[r²SCAN] triclinic Zn4Pb2Ba4B14O31 (#1): effective mass of electrons = 1.20 m0
[r2SCAN+rVV10 with HSE06 band edges] 1T-tin(IV) selenide, Sn_{i} (remark: further charges may be stable): free-to-bound emission linewidth at 300 K (electron capture in charge state +4) = 0.16 eV